Simulation summary

* RbCd(NO2)3 [R3]: r²SCAN elastic modulus c15 -0.4 GPa
* cubic ScAl3(111) on a cubic ZrRh3(111) substrate: r2SCAN+rVV10 work of separation 4.65 J m-2, minimum distance across the interface d_min 2.62 Å, contact potential difference Φ(film) − Φ(substrate) -0.09 eV
* LiRh2Al [Fm-3m]: GGA-PBEsol V/N 12.5 Å^3/atom
* CuPdF5 [P1]: r2SCAN+U+rVV10 distance to the convex hull 101 meV per atom, calculated density 5.23 g/cm3
* Tl2Ba2O5 [Pnma]: r²SCAN B/G ratio 2.68, longitudinal elastic wave velocity (vl) 3.93 km/s, vt 1.96 km/s, Debye velocity 2.20 km/s, Debye temp. 248 K, minimum phonon thermal conductivity 0.63 W/m·K
* SrRhAs [P213]: SevenNet-0 (machine-learned potential) V/N 23.6 Å^3/atom
* BaCa6O(PO4)4 [R-3m], negative charge carriers (e⁻): HSE06 with spin–orbit coupling thermopower at 600 K for a doping level of 1e+18 cm⁻³ -513 μV K⁻¹, thermopower at 600 K for a doping level of 1e+19 cm⁻³ -317 μV K⁻¹, thermopower at 600 K for a doping level of 1e+20 cm⁻³ -139 μV K⁻¹, thermopower at 600 K for a doping level of 1e+21 cm⁻³ -30 μV K⁻¹
* Ru4CuAl5 [P4/mmm]: r²SCAN V/N 13.2 Å^3/atom
* Pb3Sn3S4Se2 [P3m1]: CAM-B3LYP (remark: doubtful: it relaxed to a cell whose proportions differ from the given one's by over 8%) calculated direct gap Eg,dir 3.367 eV
* SiSeS [Ima2], positive charge carriers (holes): r2SCAN with spin–orbit coupling thermopower at 900 K for a doping level of 1e+18 cm⁻³ 759 μV K⁻¹, thermopower at 900 K for a doping level of 1e+19 cm⁻³ 561 μV K⁻¹, thermopower at 900 K for a doping level of 1e+20 cm⁻³ 363 μV K⁻¹, thermopower at 900 K for a doping level of 1e+21 cm⁻³ 166 μV K⁻¹
* VSn4Te10 [P-3m1], -1% uniaxial strain along [11-20]: r2SCAN+D3(BJ) (remark: doubtful: it relaxed to a cell whose proportions differ from the given one's by over 8%) density of states N(E) averaged over approximately EF ± 0.4 eV 0.464 states/eV per atom, spin polarization around the Fermi energy 20.17 %, highest spin moment of any atom 1.978 Bohr magnetons, strain energy -1.782 meV per atom, σ (uniaxial, tension positive) -0.193 GPa
* V2CrMo [P4/mmm]: DFT-LDA V/N 12.7 Å^3/atom
* BaSrCa2Pt [P4/mmm]: r²SCAN interband ε2 at 0.5 eV 28, interband ε2 at 0.75 eV 33, interband ε2 at 1 eV 33, interband ε2 at 1.25 eV 20, interband ε2 at 1.5 eV 15, interband ε2 at 2 eV 6.8
* Cr3Si-type Nb3Rh, hafnium at the niobium position (Hf_Nb), 1 in 24: r2SCAN+SOC density of states N(E) averaged over approximately EF ± 0.4 eV 0.781 states/eV per atom
* CrSn2F6 [C2/c]: r2SCAN+U+rVV10 average spin moment per Cr atom including induced moments 4 Bohr magnetons
* Mo2SSe3 [Pmn21]: HSE06+D3 calculated density 6.534 g/cm3, mean distance to the closest neighbouring atom 2.463 Å, unit-cell parameter a 3.229 Å, unit-cell parameter b 12.98 Å, cell length c 5.587 Å
* LiTlSeO4 [P63]: r2SCAN shifted to the HSE06 gap ordinary index no at 589 nm (E ⊥ c) 1.81, refractive index along the c axis at 589 nm 1.82
* Er2FeSi2 [C2/m]: r²SCAN interband ε2 at 3 eV 12, interband ε2 at 5 eV 9.5
* Li4Sr4Sb3As [Pm], gap: HSE06, wavelength: 589, thickness: 500: an independent-particle absorption spectrum (r2SCAN, shifted to HSE06's gap) calculated optical absorption edge minus bandgap 0.55 eV, optical constant n at 589 nm 3.55, birefringence at a wavelength of 589 nm 0.106
* MgVB4 [Immm]: r²SCAN 3d-projected local density of states at the Fermi level per eV per vanadium atom 0.28, 2p-projected local density of states at the Fermi level per eV per boron atom 0.051
* MnRu3Ir12 [P4/mmm]: r²SCAN saturation magnetisation μ_0M_s 0.14 T, Fermi-level spin polarization 4 %
* Ba2Hf3O8 [C2/m], Al on Hf's site, site 4h at 0 0.26 0.5: r2SCAN with HSE06 band edges unpaired-spin count for q = +2 1, unpaired-spin count for q = +1 0.00, unpaired-spin count for q = 0 1, unpaired-spin count for q = -1 0.00
* Rb2PuO3 [C2/m]: r2SCAN+U saturation magnetisation μ_0M_s 0.41 T
* Rh2Sb on ZnO(000-1): r²SCAN specific interfacial energy 1.27 J m-2